We ran r2SCAN+rVV10 on MoVPt2Se8 (space group #3) (remark: doubtful) and found that its volume of the unit cell is 258.0 Å³ and its number of formula units Z is 1.
When rock-salt BaTe (space group #225) is calculated with PBEsol, the conventional cell volume (Z = 4) is 335.0 Å³.